According to r2SCAN+U+rVV10, Cl7 Fe2 Na2 [P2_1] has a number of 3d electrons per iron atom in filled states of 6.0, a band center ε_3d − E_VBM of occupied Fe states of -4.92 eV, a number of 3p electrons per chlorine atom in filled states of 5.6 and a band center ε_3p − E_VBM of occupied Cl states of -2.56 eV.
At the r²SCAN level, Al4 Mn1 [Cm] shows a number of 3d electrons per manganese atom in filled states of 6.1, an occupied Mn 3d band center relative to the Fermi level of -2.17 eV, a number of 3p electrons per aluminum atom in filled states of 2.2 and an occupied Al 3p band center relative to the Fermi level of -4.33 eV.
According to r²SCAN, Al4 Cu3 Pt1 Y2 [P-4m2] has a number of 4d electrons per yttrium atom in filled states of 2.1, an occupied Y 4d band center relative to the Fermi level of -2.21 eV, a number of 5d electrons per platinum atom in filled states of 9.1, an occupied Pt 5d band center relative to the Fermi level of -3.93 eV, a number of 3d electrons per copper atom in filled states of 9.7 and an occupied Cu 3d band center relative to the Fermi level of -3.57 eV.
According to r²SCAN, In1 P2 Sc6 Se3 [C2/m] has a number of 3p electrons per phosphorus atom in filled states of 4.1, an occupied P 3p band center relative to the Fermi level of -3.47 eV, a number of 4p electrons per selenium atom in filled states of 4.8 and an occupied Se 4p band center relative to the Fermi level of -4.64 eV.
According to r2SCAN+U+rVV10, Cl1 Cr1 O8 S2 [C2/m] has a number of 2p electrons per oxygen atom in filled states of 4.8 and an occupied O 2p band center relative to the Fermi level of -3.53 eV.
According to r²SCAN, CmAsO3 [P21/m] has a Cm 6d orbital occupancy per atom of 1.2, a centre of the filled Cm 6d band with respect to the valence band maximum of -3.62 eV, a Cm 5f orbital occupancy per atom of 7.1, a centre of the filled Cm 5f band with respect to the valence band maximum of -1.60 eV, a number of 4s electrons per arsenic atom in filled states of 1.1 and a band center ε_4s − E_VBM of occupied As states of -7.45 eV.
At the r2SCAN+rVV10 level, Cl6 K4 Sn1 [R-3c] shows a number of 3p electrons per potassium atom in filled states of 6.0, a band center ε_3p − E_VBM of occupied K states of -12.93 eV, a number of 5s electrons per tin atom in filled states of 1.9, a band center ε_5s − E_VBM of occupied Sn states of -4.53 eV, a number of 5p electrons per tin atom in filled states of 1.4 and a number of 3p electrons per chlorine atom in filled states of 5.7.
At the r²SCAN level, Bi1 In1 O6 Sn1 [P4_2nm] shows a number of 6s electrons per bismuth atom in filled states of 1.0, a band center ε_6s − E_VBM of occupied Bi states of -8.99 eV, a number of 6p electrons per bismuth atom in filled states of 1.1, a band center ε_6p − E_VBM of occupied Bi states of -4.03 eV, a number of 5s electrons per indium atom in filled states of 0.5 and a band center ε_5s − E_VBM of occupied In states of -5.06 eV.
According to r2SCAN+rVV10, C12H10CrO6 [P2_1] has a number of 3d electrons per chromium atom in filled states of 5.2, a band center ε_3d − E_VBM of occupied Cr states of -1.32 eV, a number of 1s electrons per hydrogen atom in filled states of 0.7, a band center ε_1s − E_VBM of occupied H states of -5.98 eV, a number of 2p electrons per carbon atom in filled states of 2.5 and a band center ε_2p − E_VBM of occupied C states of -5.73 eV.
According to r²SCAN, Ga1 In2 Zn1 [P4/mmm] has a number of 3d electrons per zinc atom in filled states of 10, an occupied Zn 3d band center relative to the Fermi level of -7.69 eV, a number of 5s electrons per indium atom in filled states of 1.3, an occupied In 5s band center relative to the Fermi level of -5.01 eV, a number of 5p electrons per indium atom in filled states of 2.1 and an occupied In 5p band center relative to the Fermi level of -3.93 eV.
At the r2SCAN+rVV10 level, MgZn2Br6·6H2O [Immm] shows a number of 3d electrons per zinc atom in filled states of 10, a band center ε_3d − E_VBM of occupied Zn states of -5.20 eV, a number of 2p electrons per oxygen atom in filled states of 5.1, a band center ε_2p − E_VBM of occupied O states of -4.09 eV, a number of 1s electrons per hydrogen atom in filled states of 0.4 and a band center ε_1s − E_VBM of occupied H states of -6.90 eV.
According to r2SCAN+U+rVV10, Cl6 Cr1 Fr2 Li1 [P-3m1] has a number of 3d electrons per chromium atom in filled states of 4.5, a band center ε_3d − E_VBM of occupied Cr states of -1.77 eV, a number of 3p electrons per chlorine atom in filled states of 5.6 and a band center ε_3p − E_VBM of occupied Cl states of -1.41 eV.
At the r²SCAN level, BiCr4Se8 [R-3m] shows a number of 6s electrons per bismuth atom in filled states of 1.9, an occupied Bi 6s band center relative to the Fermi level of -11.07 eV, a number of 6p electrons per bismuth atom in filled states of 2.1, a number of 3d electrons per chromium atom in filled states of 4.7, an occupied Cr 3d band center relative to the Fermi level of -2.07 eV and a number of 4p electrons per selenium atom in filled states of 4.6.
According to r2SCAN+U, As2 Mn1 O8 Zr1 [I-4m2] has a number of 4p electrons per arsenic atom in filled states of 1.2, a band center ε_4p − E_VBM of occupied As states of -5.92 eV, a number of 2p electrons per oxygen atom in filled states of 5.0 and a band center ε_2p − E_VBM of occupied O states of -3.60 eV.
According to r²SCAN, SrAc2H4S2 [I4/mmm] has a number of 6d electrons per actinium atom in filled states of 1.9, a number of 5f electrons per actinium atom in filled states of 0.5, a band center ε_5f − E_VBM of occupied Ac states of -2.13 eV, a number of 1s electrons per hydrogen atom in filled states of 1.3, a band center ε_1s − E_VBM of occupied H states of -2.20 eV and a number of 3p electrons per sulfur atom in filled states of 4.6.
At the r2SCAN+rVV10 level, Bi3 La8 Sb1 Te4 [R-3m] shows a number of 5d electrons per lanthanum atom in filled states of 2.1, a number of 4f electrons per lanthanum atom in filled states of 0.2, an occupied La 4f band center relative to the Fermi level of -1.94 eV, a number of 6s electrons per bismuth atom in filled states of 1.6, an occupied Bi 6s band center relative to the Fermi level of -10.89 eV and a number of 6p electrons per bismuth atom in filled states of 3.7.